DFT results

Within r2SCAN+U, a neutral oxygen vacancy in CuCr2O7 (C2) (at the O-rich extreme) is found to have a formation energy E_f of 1.43 eV.

Within GGA-PBEsol, a neutral Ge-on-Te antisite (site 4 of 5) in SnGe4Te5 (Cm) (30-atom cell, from the pure elements) (remark: doubtful) is found to have a formation energy E_f of 1.33 eV.

Within GGA-PBE, a neutral germanium vacancy in zincblende SiGe (F-43m) (54-atom simulation cell, Ge-rich chemical potentials) (remark: doubtful) is found to have a formation energy E_f of 2.94 eV.

Within r²SCAN, a neutral oxygen vacancy (next to 2 Al and 1 Sc) in ScAl3O6 (Cm) (30 atoms per supercell, pure elements as reference) is found to have a formation energy E_f of 6.81 eV.

Within GGA-PBE, a neutral oxygen vacancy (site 2 of 4) in orthorhombic LaTaO4 (24 atoms per supercell, pure elements as reference) (remark: doubtful: it includes the strain energy of another functional's geometry) is found to have a formation energy E_f of 6.19 eV.

A neutral gallium vacancy (site 3 of 4) in δ-GaSe (48-atom simulation cell, Ga-rich chemical potentials) was studied in PET-OMat-S+D3(BJ) (machine-learned potential), where its formation energy E_f equals 2.54 eV.

Within SCAN, a neutral N vacancy (next to 6 Hf) in Hf4TiN5 (C2/m) (30-atom cell, from the pure elements) (remark: doubtful: it includes the strain energy of another functional's geometry) is found to have a formation energy E_f of 3.83 eV.

Neutral oxygen at an interstitial site in C11b Hf2Cu (27-atom simulation cell, Hf-rich chemical potentials) was studied in GGA-PBE (remark: doubtful: it includes the strain energy of another functional's geometry), where its formation energy E_f equals -4.32 eV.

A neutral tin vacancy (next to 2 Si and 2 Sn) in Si3GeSn2 (Imm2) (30 atoms per supercell, pure elements as reference) was studied in GGA-PBEsol (remark: doubtful: it includes the strain energy of another functional's geometry), where its formation energy E_f equals 1.15 eV.

Within r²SCAN, a neutral C interstitial in TiC (R-3m) (under +3% of biaxial strain in the (111) plane, 32-atom cell, C-rich) is found to have a formation energy E_f of 2.87 eV.

Neutral hydrogen at an interstitial site in Nb2CuAl (Pmmm) (32 atoms per supercell, pure elements as reference) was studied in MACE-MPA-0 (machine-learned potential), where its formation energy E_f equals -0.30 eV.

Within GGA-PBEsol, a neutral Ti vacancy in δ-TiH2 (Fm-3m) (48-atom cell, H-rich) is found to have a formation energy E_f of 0.78 eV.

Within PET-OMat-S (machine-learned potential), the neutral lanthanum self-interstitial in La2MnSb4 (P-4m2) (28 atoms per supercell, pure elements as reference) is found to have a formation energy E_f of 0.48 eV.

Neutral antisite aluminum on the indium sublattice (site 2 of 2) in In2GaAlP4 (R3m) (32 atoms per supercell, pure elements as reference) was studied in r²SCAN, where its formation energy E_f equals -0.84 eV.

A neutral La vacancy in LaPt3Si (Pm) (30-atom cell, from the pure elements) was studied in PET-OMAD-S (machine-learned potential), where its formation energy E_f equals 4.54 eV.

Neutral copper at an interstitial site in α-Mg3Sb2 (30-atom simulation cell, Sb-rich chemical potentials) was studied in MACE-MPA-0 (machine-learned potential), where its formation energy E_f equals 0.59 eV.

The neutral germanium self-interstitial in Sn3GeS4Se4 (P-3m1) (36 atoms per supercell, pure elements as reference) was studied in SevenNet-0+D3(BJ) (machine-learned potential), where its formation energy E_f equals 0.11 eV.

A neutral oxygen vacancy in rutile-type SiO2 (24-atom simulation cell, Si-rich chemical potentials) was studied in r²SCAN, where its formation energy E_f equals 2.60 eV.

Within SevenNet-l3i5 (machine-learned potential), a neutral C vacancy (next to 4 W) in WSiC2 (P3m1) (32-atom cell, from the pure elements) is found to have a formation energy E_f of -0.47 eV.

Within MACE-MPA-0 (machine-learned potential), a neutral As vacancy (site 2 of 3) in Ga4As3Sb (R3m) (32-atom cell, from the pure elements) is found to have a formation energy E_f of 2.58 eV.

Within GGA-PBE, neutral antisite silver on the arsenic sublattice (next to 6 Ag and 3 Na) in Na3Sc3Ag6As4P2 (P321) (36 atoms per supercell, pure elements as reference) is found to have a formation energy E_f of 1.09 eV.

The neutral tellurium self-interstitial in TaWTe4 (P-6m2) (24 atoms per supercell, pure elements as reference) was studied in rev-vdW-DF2, where its formation energy E_f equals 2.56 eV.

Neutral antisite germanium on the silicon sublattice in Ge3Si3N8 (P-6) (28 atoms per supercell, pure elements as reference) was studied in MACE-MPA-0 (machine-learned potential), where its formation energy E_f equals 2.55 eV.

Within r²SCAN, the neutral rhenium self-interstitial in Re7B3 (P63mc) (40-atom simulation cell, B-rich chemical potentials) (remark: doubtful: it includes the strain energy of another functional's geometry) is found to have a formation energy E_f of 8.49 eV.

A neutral oxygen vacancy (site 1 of 2) in HfZrGe2O8 (I-4) (24 atoms per supercell, pure elements as reference) was studied in GGA-PBEsol (remark: doubtful: it includes the strain energy of another functional's geometry), where its formation energy E_f equals 3.93 eV.

Within GGA-PBEsol, a neutral B vacancy in zinc-blende BP (F-43m) (54-atom cell, P-rich) is found to have a formation energy E_f of 2.72 eV.

A neutral C vacancy (next to 1 Cr, 3 Ti and 2 V) in Ti4VCrC4 (C2/m) (30-atom cell, from the pure elements) was studied in LDA, where its formation energy E_f equals 1.86 eV.

Within MACE-MPA-0 (machine-learned potential), a neutral oxygen vacancy (next to 3 Mg and 1 Pb) in Mg4SnPbO8 (F-43m) (28 atoms per supercell, pure elements as reference) is found to have a formation energy E_f of 2.16 eV.

Within r2SCAN+U, a neutral oxygen vacancy in Hg2CrO5 (P-1) (at the O-rich extreme) is found to have a formation energy E_f of 1.15 eV.

A neutral Cd-on-Zn antisite (site 2 of 2) in MgCdZn4O6 (P2/m) (24-atom cell, from the pure elements) was studied in MACE-MPA-0 (machine-learned potential), where its formation energy E_f equals 1.19 eV.

A neutral gallium vacancy in GaAlP2 (P-4m2) (32 atoms per supercell, pure elements as reference) was studied in AM05 (remark: doubtful: it includes the strain energy of another functional's geometry), where its formation energy E_f equals 4.61 eV.

A neutral oxygen vacancy (site 5 of 5) in Pb2TiSnO6 (Amm2) (30 atoms per supercell, pure elements as reference) was studied in WC (remark: doubtful: it includes the strain energy of another functional's geometry), where its formation energy E_f equals 2.47 eV.